Computed values

We ran r2SCAN on CsUP3O11 (P2_1/c, No. 14) and found that its ΔEf is -2.63 eV atom⁻¹.
We ran r²SCAN+D3(BJ) on C18H12Cl4 (P-1) and found that its ΔEf is -0.07 eV atom⁻¹.
We ran r2SCAN on titanium(III) oxyfluoride (Pmn2_1, No. 31) and found that its ΔEf is -3.35 eV atom⁻¹.
We ran r²SCAN+rVV10 on CdZnTeSe (Cc, No. 9) and found that its ΔEf is -0.64 eV atom⁻¹.
When AmS2O9 (P-1, No. 2) is calculated with r2SCAN, the ΔEf is -1.65 eV atom⁻¹.
When Nd3PuN4 (P2/c) is calculated with r2SCAN, the ΔEf is -1.59 eV atom⁻¹.
When Sr2TiSnO6 (I4/m, No. 87) is calculated with MACE-MPA-0 (machine-learned potential), the ΔEf is -2.83 eV atom⁻¹.
When Zr4PbC3 (R-3m, No. 166) is calculated with r2SCAN, the ΔEf is -0.90 eV atom⁻¹.
When LaRh (Cmcm, No. 63) is calculated with BEEF-vdW, the ΔEf is -0.76 eV atom⁻¹. In experiments on it, the formation enthalpy is -113 kJ/mol, or -0.584 eV/atom (298 K, high temperature calorimetry).
When Nb4ReMo (Cmmm, No. 65) is calculated with r²SCAN-L (remark: doubtful: it includes the strain energy of another functional's geometry), the ΔEf is -0.21 eV atom⁻¹.
We ran r2SCAN on La5Sn2Ge2 (Cmce, No. 64) and found that its ΔEf is -0.91 eV atom⁻¹.
We ran r2SCAN on Cs3KIn6 (I-4m2, No. 119) (remark: doubtful: it includes the strain energy of another functional's geometry) and found that its ΔEf is -0.29 eV atom⁻¹.
We ran RPA@r²SCAN on HfZrB4 (P6/mmm) (2 + 2 superlattice) and found that its ΔEf is -1.04 eV atom⁻¹.
We ran r²SCAN+rVV10 on YCu3B2 (P6/mmm, No. 191) (remark: doubtful: it includes the strain energy of another functional's geometry) and found that its ΔEf is 0.01 eV atom⁻¹.
When CaLa2CoO6 (R-3, No. 148) is calculated with r2SCAN, the ΔEf is -2.85 eV atom⁻¹.
We ran r2SCAN on Sr2Ga2SiO7 (P2_1, No. 4) and found that its ΔEf is -2.83 eV atom⁻¹.